First-principles data

PET-OMat-S (machine-learned potential) run on CdO [Fm-3m] finished: unit-cell volume = 109.5 Å³, number of atoms in the cell = 8, volume per atom = 13.69 Å³